Computed values

| Formula | Space group | Method | Result |
|---|---|---|---|
| AlPTa$_{4}$ | No. 124 | r2SCAN | principal component of the electric field gradient at the tantalum site 10.5 ×10²¹ V/m²; η$_{Q}$(Ta) 0.68; magnitude of the Ta quadrupole coupling constant 803 MHz; highest pure quadrupole resonance frequency of tantalum 164 MHz; principal component of the electric field gradient at the aluminum site 1.39 ×10²¹ V/m²; η$_{Q}$(Al) 0.00 |
| Br$_{4}$Cl$_{2}$Rb$_{2}$Th | No. 12 | r2SCAN+rVV10 | principal component of the electric field gradient at the chlorine site -1.02 ×10²¹ V/m²; η$_{Q}$(Cl) 0.44; magnitude of the Cl quadrupole coupling constant 2.02 MHz; highest pure quadrupole resonance frequency of chlorine 1.04 MHz |